Calculated properties

vdW-DF2 predicts that a substitutional Al impurity at the Ge site (Al_Ge) in Mg3IrGa3Ge2 [P31m, trigonal] (1 of 6 replaced) (remark: doubtful: it includes the strain energy of another functional's geometry) has a substitution energy of -0.07 eV.

PBEsol gives Ag substituting for Rh (site 1 of 2) in La8Rh5Co [I-4] (1 in 10) a substitution energy of 0.91 eV.

TM predicts that a substitutional Li impurity at the Cu site (Li_Cu) (next to 4 Ag and 8 Al) in AgCu3Al12 [Fmmm, orthorhombic] (1 of 6 replaced) (remark: doubtful: it includes the strain energy of another functional's geometry) has a substitution energy of -0.07 eV.

HSE06 gives a substitutional Be impurity at the Te site (Be_Te) in gamma-tellurium(IV) oxide (1 of 8 replaced) a substitution energy of -2.03 eV.